DFT results

Crystal  Symmetry  Case  Method  Remark  Result  expt.
YSi₂(103) [I4₁/amd]/Ti₂AlC(0001) [P6₃/mmc]  -  -  r2SCAN+rVV10  -  work of separation per unit area 3.65 J m-2; minimum distance across the interface d_min 2.47 Å; work function of YSi₂ minus that of Ti₂AlC -0.46 eV  -
trigonal NbW₂S₃Se₃  P3m1  -  r²SCAN  -  density of electronic states g(E) within roughly 0.2 eV on either side of the Fermi level 0.298 states/eV per atom  -
Ba2LaRh9  R-3m  -  r²SCAN  -  K0 124 GPa  -
hexagonal Dy₃Pd₂In₃  P6̄2m  -  r2SCAN+rVV10, for the best-conducting or the mean polarisation  above a zero of ε1 at 2.49 eV that is too damped to count  energy ħω_pl of the lowest plasma resonance (highest-conductivity or mean polarisation) 12.77 eV  -
tetragonal Zr₄GeAs  P4/mcc  -  r²SCAN  -  single-crystal elastic constant C11 247 GPa; single-crystal elastic constant C12 69.6 GPa; single-crystal elastic constant C13 75.7 GPa; single-crystal elastic constant C33 231 GPa; single-crystal elastic constant C44 107 GPa; single-crystal elastic constant C66 81.9 GPa  -
Rb2ZnSeS  P21/m  -  r2SCAN+rVV10 shifted to the HSE06 gap  -  calculated optical absorption onset relative to Eg 0.07 eV; energy at which direct absorption first reaches 10 per micrometre 4.10 eV; direct optical absorption coefficient α at λ = 589 nm 0.00 per μm; η_max of an ideal 0.5 μm thick solar cell (direct transitions only) 14.2 %  -
Ti2AgZn  P4mm  -  r²SCAN  -  bare intraband plasma frequency ħω_p 3.65 eV; minimum Drude plasma frequency over polarization directions 3.55 eV; lowest plasmon energy 12.38 eV; LSPR quality factor −ε′/ε″ (λ = 633 nm) 0.21; percentage of solar radiation absorbed by an opaque slab 39 %; T_vis of a 10 nm film 19 %  -
monoclinic C₁₄H₁₂BrF₃O₂  P2₁  -  r2SCAN+rVV10  -  electric field gradient Vzz at Br 74.4 ×10²¹ V/m²; ηQ(Br) 0.08; abs(CQ) for Br 555 MHz; frequency of the uppermost Br NQR line 278 MHz  -
hexagonal Ga₂(HPO₃)₃ (gallium phosphite)  P6₃/m  -  r²SCAN  -  ν of the strongest IR band 1182 cm⁻¹; absolute infrared intensity of the most intense band 2348 km/mol; total IR intensity 10321 km/mol; highest polar LO phonon frequency 2537 cm⁻¹  -
H-phase Ti₂AlN  -  -  HSE06+D3  -  K0 194 GPa  bulk modulus = 169 GPa (MAX phase)
rhombohedral CsBiZn₂Cl₈  R3̄  -  r2SCAN shifted to the HSE06 gap with spin–orbit coupling  -  energy at which direct absorption first reaches 1 per micrometre 3.52 eV; calculated optical absorption onset relative to Eg 0.03 eV; energy at which direct absorption first reaches 10 per micrometre 3.86 eV; direct optical absorption coefficient α at λ = 589 nm 0.00 per μm; η_max of an ideal 0.5 μm thick solar cell (direct transitions only) 1.2 %  -
Ba5GaIr2O11  Pnma  -  r²SCAN  -  E_hull 0.0 meV atom⁻¹; E_coh per atom 5.32 eV/atom; D_calc 7.17 g/cm^3; DFT+SOC formation energy -2.254 eV/atom  -
AgCuGa2O4  P-6m2  at 600 K  r²SCAN  -  lattice thermal conductivity κL in the a direction 8.5 W/m·K; κph ∥ b 8.5 W/m·K; phonon thermal conductivity parallel to c 12 W/m·K  -
monoclinic Na₂AuNpO₆  C2/m  -  r2SCAN shifted to the HSE06 gap  -  principal refractive index at 589 nm (axis close to the bc-plane normal) 2.07; n (λ = 589 nm, E at 3° to c) 2.56; b-axis refractive index at 589 nm 2.64  -
ScInGaAl3P6  P3  -  GGA-PBEsol  -  formation energy per atom -0.51 eV/atom  -
RuPd7  Fm-3m  -  r²SCAN  -  Fermi-level DOS projected onto Ru 4d orbitals (per eV per Ru atom) 1.21; Fermi-level DOS projected onto Pd 4d orbitals (per eV per Pd atom) 1.27  -